## AlGa3O6 (Pm)
GGA-PBEsol results
unit cell volume: 100.4 Å³
number of formula units Z: 1